Computed values

PET-MAD-S 1.6 (machine-learned potential) predicts that tetragonal CsRbF<sub>2</sub> in P4/mmm has a cell volume V of 99.77 Å³ and a number of atoms in the cell of 4. DFT (PBEsol) predicts that Si3GeSn2 in Imm2 has a cell volume V of 296.4 Å³ and a number of atoms in the cell of 12.